{"formula": "HfCuAuIn", "sg": "F-43m", "xc": "DFT-r2SCAN", "shear modulus [GPa]": 34.8, "Young's modulus [GPa]": 96.6, "Poisson ratio": 0.39, "density [g/cm³]": 13, "hydrostatic bulk modulus [GPa]": 141, "universal anisotropy index": 3.6}